Calculated properties

crystal; symmetry; functional; result
TiTa4; R-3m; r2SCAN; "elastic constant C11 257 GPa; elastic constant C12 144 GPa; elastic constant C13 143 GPa; elastic constant C33 243 GPa; elastic constant C44 46.3 GPa; elastic constant C14 -11.2 GPa"
FeNiSi₂; Cm; r2SCAN; elastic constant C46 -1.8 GPa